When rhombohedral Tl2AgI3 (space group R-3) is calculated with r²SCAN+rVV10, the bulk elastic modulus is 22 GPa. We ran r²SCAN + spin-orbit coupling on hole transport in orthorhombic potassium difluorophosphate (space group Pnma) (remark: The holes are so heavy that they may hop rather than move in bands, which the calculation assumes) and found that its 900 K Seebeck coefficient when doped to 1e+18 carriers per cubic centimeter is 826 uV/K, its 900 K Seebeck coefficient when doped to 1e+19 carriers per cubic centimeter is 628 uV/K, its 900 K Seebeck coefficient when doped to 1e+20 carriers per cubic centimeter is 429 uV/K and its 900 K Seebeck coefficient when doped to 1e+21 carriers per cubic centimeter is 228 uV/K. When orthorhombic Zr2TiN (space group Immm) (double counting: fixed, bands: r2scan, kelvin: 600) is calculated with r²SCAN+DMFT at 600 K with a fixed double counting, paramagnetic, the E_g (DMFT, paramagnetic) is 0.0 eV and the DMFT mass enhancement is 1.06. We ran DFT-r2SCAN on monoclinic Ba2PtAu6Zn (space group C2/m) and found that its ε_1 at 633 nm is -0.59 and its ε″(633 nm) is 13.